At the r2SCAN meta-GGA level, Ag<sub>3</sub>SeF [No. 146] shows an electron density of states mass of 0.51 m_e, an effective density of conduction states at 300 K of 9.2e+18 per cm³, a distance to the next conduction band of 3.16 eV, a hole mass of 0.80 m_e, a hole density of states mass of 4.5 m_e and an effective density of valence states at 300 K of 2.4e+20 per cm³.

According to r2SCAN meta-GGA, K<sub>2</sub>Ti<sub>8</sub>O<sub>17</sub> [No. 12] has an electron density of states mass of 15 m_e, an effective density of conduction states at 300 K of 1.4e+21 per cm³, a distance to the next conduction band of 0.02 eV, a hole mass of 6.8 m_e, a hole density of states mass of 7.6 m_e and an effective density of valence states at 300 K of 5.2e+20 per cm³.

At the HSE06 hybrid DFT level, Bi substituting for Si at the Y<sub>3</sub>Si<sub>5</sub>(0001)/Si(111) interface (1.3×10¹⁴ cm⁻²) (remark: a lone dopant may differ; an idealized interface; the same calculation in r2SCAN failed its lab check) shows an electron barrier of 0.07 eV and a hole barrier of 1.08 eV.

At the r2SCAN+rVV10 level, a neutral Pd-on-Al antisite in RhPdNiAl [F-43m] (32-atom cell) (remark: doubtful) shows a net spin moment of the cell of 10.59 μB.